DFT results

With PET-OMat-S (machine-learned potential), we obtain for Mo3Rh4Ni (Cmm2, #35) a unit cell volume of 229.2 Å³ and a number of formula units Z of 2.
With DFT-LDA, we obtain for GdLaO3 (P3m1, #156) a unit cell volume of 72.61 Å³ and a number of atoms in the cell of 5.
Calculations on K2NaMnF6 (I4/m) with r²SCAN+U yield a cell volume of 283.8 Å³ and a number of atoms in the cell of 20.
Calculations on Sn6SSe5 (C2/m, #12) with GGA-PBE yield a unit cell volume of 655.2 Å³, a number of formula units Z of 2 and a volume per atom of 27.30 Å³.
Calculations on CaMn2Bi2 (P-3m1, #164) with GGA-PBEsol (remark: not the ground state; doubtful) yield a volume of the conventional unit cell of 132.3 Å³ and a number of atoms in the cell of 5.
Calculations on Ta5As2P3 (P-6m2) with r²SCAN+SOC yield a unit-cell volume (10 atoms) of 163.8 Å³.
With PET-OMat-S (machine-learned potential), we obtain for ZrTi3Fe2Al6 (R3m) a unit-cell volume (hexagonal axes) of 559.6 Å³, a number of atoms in the cell of 36 and a volume per atom of 15.54 Å³.
With r²SCAN, we obtain for ScAg3As2O8 (C2/m) a cell volume V of 373.8 Å³ and a number of formula units Z of 2.
With r²SCAN, we obtain for AcPd2Al3 (Cmcm, #63) a volume of the conventional unit cell (Z = 4) of 472.1 Å³.
Calculations on CaMgAu2Al2 (P-3m1, #164) with r²SCAN yield a conventional cell volume (6 atoms) of 121.5 Å³ and a volume per atom of 20.25 Å³.
With r²SCAN, we obtain for Sc2Ge3Te (Cmcm, #63) a unit cell volume (Z = 4) of 488.2 Å³.
With HSE, we obtain for ordered Ge0.1Sn0.9 (R3m, #160) a volume of the conventional unit cell (hexagonal axes) of 1018 Å³ and a number of atoms in the cell of 30.
With rVV10, we obtain for LuSnPBr (R3m, #160) a conventional cell volume (hexagonal axes, Z = 3) of 336.5 Å³.
Calculations on CaLa2IrO6 (P2_1/m, #11) with r²SCAN yield a conventional cell volume (Z = 2) of 299.0 Å³ and a volume per atom of 14.95 Å³.
Calculations on NiSO4 (Cmcm) with r²SCAN+U yield a unit cell volume of 257.0 Å³ and a number of formula units Z of 4.
Calculations on MgCoTi2O6 (R3, #146) with rigid-ion Morse (force field) yield a volume of the unit cell (hexagonal axes) of 317.5 Å³ and a number of atoms in the cell of 30.
With r²SCAN, we obtain for Ba3ZnSb2O9 (P-3m1, #164) a unit cell volume of 205.5 Å³ and a number of atoms in the cell of 15.
Calculations on AgPS3 (P4_2/mnm, #136) with r²SCAN+rVV10 yield a volume of the unit cell (20 atoms) of 466.0 Å³ and a volume per atom of 23.30 Å³.
Calculations on C3H6B5P5O20 (P2_1, #4) with HSEsol yield a unit cell volume of 760.5 Å³, a number of formula units Z of 2 and a volume per atom of 9.750 Å³.
With r²SCAN+rVV10, we obtain for CaCo2AsN (Cmcm, #63) a volume of the unit cell (Z = 4) of 268.8 Å³ and a volume per atom of 13.44 Å³.
Calculations on TiTaW6 (Amm2, #38) with r²SCAN+SOC yield a conventional cell volume (16 atoms) of 256.9 Å³.
With SevenNet-l3i5 (machine-learned potential), we obtain for AuGaO3 (C2/c, #15) a unit-cell volume of 254.3 Å³ and a number of formula units Z of 4.
Calculations on Bi4Te3S3 (R3m) with r²SCAN+rVV10 yield a unit cell volume (hexagonal axes) of 909.6 Å³, a number of atoms in the cell of 30 and a volume per atom of 30.32 Å³.
With PET-MAD-S 1.6 (machine-learned potential), we obtain for ordered Sr0.5Ca0.5WO4 (I-4, #82) a unit-cell volume (24 atoms) of 332.0 Å³ and a volume per atom of 13.83 Å³.